{"formula": "YScRh4Ga2", "sg": "P4/mmm, No. 123", "xc": "r2SCAN", "real part of the dielectric constant at a wavelength of 633 nm": -5.3, "imaginary part of the dielectric constant at a wavelength of 633 nm": 17}
{"formula": "Hf2N (dihafnium nitride)", "sg": "P-3m1, No. 164", "xc": "r2SCAN", "reflectance at a wavelength of 450 nm [%]": 42, "reflectance at a wavelength of 550 nm [%]": 43, "reflectance at a wavelength of 633 nm [%]": 41, "reflectance at a wavelength of 650 nm [%]": 41}
{"formula": "Ni3Rh2", "sg": "Immm", "xc": "r2SCAN", "elastic stiffness C44 [GPa]": 138, "elastic stiffness C55 [GPa]": 69.2, "elastic stiffness C66 [GPa]": 151}
{"formula": "Ga4Sb3As", "sg": "P-43m, No. 215", "xc": "r²SCAN+rVV10", "average linear CTE at 100 K [ppm/°C]": 3.6, "average linear CTE at 200 K [ppm/°C]": 6.1, "average linear CTE at 300 K [ppm/°C]": 6.8, "average linear CTE at 400 K [ppm/°C]": 7.0, "average linear CTE at 500 K [ppm/°C]": 7.2, "average linear CTE at 700 K [ppm/°C]": 7.3}